Computed values

Sr2MgTeO6 (I4/m), gap: G0W0 / the Bethe-Salpeter equation (on r²SCAN's bands) / S1 exciton binding energy (BSE) 0.583 eV / energy spacing from the lowest singlet exciton (S1) to the first nondark one 583 meV / exciton singlet–triplet splitting 225.7 meV